Computed values

Crystal	Space group	System	Functional	Remark	Result
Co3O2F4	P-1	-	r2SCAN+U shifted to the HSE06 gap	-	refractive index at long wavelengths 2.07; electronic permittivity 4.27; refractive index at 589 nm 2.38; birefringence at long wavelengths 0.711; birefringence at 589 nm 1.138; onset of direct absorption at 1 per μm 2.01 eV
KGd(SeO4)2	P-3m1	-	r²SCAN	-	Curie Weiss temperature -0.63 K
Pd9AgZn2	P4/mmm	-	r²SCAN	-	plasma frequency 4.98 eV; rms Fermi velocity 3.77 ×10⁵ m/s; resistivity times mean free path 9.52 ×10⁻¹⁶ Ω m²; lowest plasma frequency 4.74 eV; highest plasma frequency 5.09 eV; resistivity times mean free path along best axis 9.15 ×10⁻¹⁶ Ω m²
LiTaO3	Pnma	interstitial Ta	r2SCAN with HSE06 band edges	From another starting structure this defect rearranged the whole cell, so a lower form exists, its energies are upper limits, and its levels may be wrong	transition level above valence band (+2/+1) 3.42 eV; transition level below conduction band (+2/+1) 0.82 eV
RhPt2Zn	P4/mmm	-	r²SCAN	-	volume 14.4 Å³ per atom
bcc Cr	-	-	r²SCAN	-	interband ε2 (0.5 eV) 12; interband ε2 (0.75 eV) 18; interband ε2 (1 eV) 21; interband ε2 (1.25 eV) 23; interband ε2 (1.5 eV) 29; interband ε2 (2 eV) 24
ScNb2Al4	I4/mmm	-	r²SCAN	-	mean Bader basin volume (Sc) 12.5 Å³; mean Bader basin volume (Nb) 19.2 Å³; mean Bader basin volume (Al) 18.4 Å³
AuCrTe4	P2/m	-	r2SCAN+rVV10	-	rms displacement at 298 K (Te, a) 0.105 Å; rms displacement at 298 K (Te, b) 0.096 Å; rms displacement at 298 K (Te, c) 0.107 Å
Ba3Pt2Sn7	Cmmm	-	r²SCAN	-	unscreened plasma energy of free electrons 3.76 eV; least unscreened plasma energy over polarisations 2.58 eV; lowest plasmon 11.71 eV; plasmonic quality −ε1/ε2 at 633 nm 0.29; sunlight absorbed by an opaque piece 41 %; daylight through a 10 nm film 31 %
YAuSb	P3m1	-	r2SCAN+rVV10	-	interband ε2 (0.5 eV) 0.97; interband ε2 (0.75 eV) 4.1; interband ε2 (1 eV) 10; interband ε2 (1.25 eV) 15; interband ε2 (1.5 eV) 18; interband ε2 (2 eV) 15
VS	P63mc	spins up-down-up-down	r²SCAN	doubtful	energy relative to the parallel start 50.58 meV per V atom
lacunar spinel GeV4S8	-	-	r²SCAN	-	mean linear thermal expansion (100 K) 5.4 ppm/K; mean linear thermal expansion (200 K) 9.8 ppm/K; mean linear thermal expansion (300 K) 11.3 ppm/K; mean linear thermal expansion (400 K) 11.9 ppm/K; mean linear thermal expansion (500 K) 12.2 ppm/K; mean linear thermal expansion (700 K) 12.5 ppm/K